Compound, Space group, System, Functional, Result, measured
Mn3Pt, Pm-3m, -, PBEsol+DMFT, linear specific heat coefficient γ 58.12 mJ/(mol K²), -
Nb6PtGe, Pm-3, -, r2SCAN, energy above the hull (EAH) 63 meV atom⁻¹; cohesive energy E_c 6.39 eV/atom; density of states at the Fermi energy 1.21 per eV per atom; bare Sommerfeld coefficient 22.80 mJ/(mol K²); crystallographic density D_x 9.97 g/cm³; formation energy with SOC -0.379 eV/atom, -
rhombohedral GaAlPAs, "R3m, No. 160", -, r2SCAN, lowest ω_opt(Γ) (< 0 if imaginary) 77.74 cm^-1; directionally averaged linear coefficient of thermal expansion (CTE) at 300 K 5.005 ×10⁻⁶ K⁻¹; α_⊥c(300 K) 5.151 ×10⁻⁶ K⁻¹; α_c at 300 K 4.713 ×10⁻⁶ K⁻¹; mean Gruneisen parameter ⟨γ⟩ (300 K) 0.726; C_P(T = 300 K) 87.60 J/(mol K), -
trigonal yttrium indium selenide (YInSe3), "P3m1, No. 156", -, r²SCAN+rVV10, heat capacity C_v at 50 K 48.5 J/(mol K); heat capacity C_v at 100 K 89.5 J/(mol K); heat capacity C_v at 200 K 113.5 J/(mol K); heat capacity C_v at 298 K 119.5 J/(mol K); heat capacity C_v at 600 K 123.5 J/(mol K); heat capacity C_v at 1000 K 124.0 J/(mol K), -
Fe3Ni2, R-3m, -, "r²SCAN, quasi-harmonic to first order, at constant pressure, with the electrons' part, if any", r2SCAN-calculated heat capacity Cp at 300 K 120.5 J/(mol K), -
tetragonal Cs3Re2SF10, "I4/mmm, No. 139", -, r2SCAN, energy above the hull (EAH) 62 meV atom⁻¹; cohesive energy E_c 4.33 eV/atom; density of states at the Fermi energy 0.62 per eV per atom; bare Sommerfeld coefficient 23.4 mJ/(mol K²); crystallographic density D_x 4.78 g/cm³; formation energy with SOC -2.518 eV/atom, -
FeSi, Pm-3m, at 6 GPa, PET-OMAD-S (machine-learned potential), directionally averaged linear coefficient of thermal expansion (CTE) at 300 K 8.872 ×10⁻⁶ K⁻¹; mean Gruneisen parameter ⟨γ⟩ (300 K) 2.071; C_P(T = 300 K) 42.22 J/(mol K); S at 298.15 K 37.48 J/(mol K), "FeSi (P213) at ambient pressure: linear thermal expansion coefficient = 13 10⁻⁶/K (298 K), heat capacity = 11.4 cal/(mol K) (298 K), standard entropy = 44.7 J/(mol K) (298.15 K)"
orthorhombic Mg5PtAu6 intermetallic, "Immm, No. 71", -, r2SCAN, energy above the hull (EAH) 47 meV atom⁻¹; cohesive energy E_c 3.45 eV/atom; density of states at the Fermi energy 0.26 per eV per atom; bare Sommerfeld coefficient 7.4 mJ/(mol K²); crystallographic density D_x 12.15 g/cm³; formation energy with SOC -0.552 eV/atom, -
Co4PtCu, P-6, -, PBEsol+DMFT, linear specific heat coefficient γ 140.46 mJ/(mol K²), -
zinc silicate-II (Zn2SiO4), -, -, r2SCAN, heat capacity C_v at 50 K 18.9 J/(mol K); heat capacity C_v at 100 K 51.1 J/(mol K); heat capacity C_v at 200 K 95.9 J/(mol K); heat capacity C_v at 298 K 122.5 J/(mol K); heat capacity C_v at 600 K 156.1 J/(mol K); heat capacity C_v at 1000 K 167.3 J/(mol K), "Zn2SiO4 (willemite, R-3): heat capacity = 121.3 J/(mol K) (298 K)"
NiAs-type chromium antimonide (CrSb), -, -, r2SCAN, phonon contribution to the entropy (T = 50 K) 6.6 J/(mol K); phonon contribution to the entropy (T = 100 K) 22.6 J/(mol K); phonon contribution to the entropy (T = 200 K) 49.6 J/(mol K); phonon contribution to the entropy (T = 298 K) 67.8 J/(mol K); phonon contribution to the entropy (T = 600 K) 101.6 J/(mol K); phonon contribution to the entropy (T = 1000 K) 127.0 J/(mol K), -
hexagonal Ti4GeC2P, "P-6m2, No. 187", -1% [11-20] uniaxial strain, PBEsol+DMFT, linear specific heat coefficient γ 7.144 mJ/(mol K²), -
alpha-TeO2, P41212, -, r2SCAN, phonon contribution to the entropy (T = 50 K) 6.9 J/(mol K); phonon contribution to the entropy (T = 100 K) 21.3 J/(mol K); phonon contribution to the entropy (T = 200 K) 48.6 J/(mol K); phonon contribution to the entropy (T = 298 K) 70.5 J/(mol K); phonon contribution to the entropy (T = 600 K) 116.4 J/(mol K); phonon contribution to the entropy (T = 1000 K) 153.0 J/(mol K), standard entropy = 16.99 cal/(mol K) (298 K)
tetragonal sodium barium silver telluride (NaBaAg2Te4), "I4mm, No. 107", -, r²SCAN+rVV10, energy above the hull (EAH) 11 meV atom⁻¹; cohesive energy E_c 3.26 eV/atom; density of states at the Fermi energy 0.21 per eV per atom; bare Sommerfeld coefficient 4.00 mJ/(mol K²); crystallographic density D_x 6.34 g/cm³; formation energy with SOC -0.792 eV/atom, -
rhombohedral Ti5Si2N3, "R-3m, No. 166", element: Si, "r²SCAN, harmonic", r2SCAN ratio of the top to the bottom of the first phonon gap (1 if gapless) 1.02; vibrational zero-point energy at the r²SCAN level 66.0 meV atom⁻¹; r2SCAN vibrational entropy at 298 K 174 J/(mol K); average vibrational frequency of Si (r2SCAN) 249 cm^-1; silicon mean force constant ⟨F⟩ calculated with r2SCAN 122 N/m; RMS displacement of Si along one axis at 0 K (r2SCAN) 0.0541 Å, -
orthorhombic zinc orthostannate (Zn2SnO4), "Cmmm, No. 65", -, r2SCAN, heat capacity C_v at 50 K 24.5 J/(mol K); heat capacity C_v at 100 K 60.2 J/(mol K); heat capacity C_v at 200 K 109.2 J/(mol K); heat capacity C_v at 298 K 135.8 J/(mol K); heat capacity C_v at 600 K 163.1 J/(mol K); heat capacity C_v at 1000 K 170.1 J/(mol K), -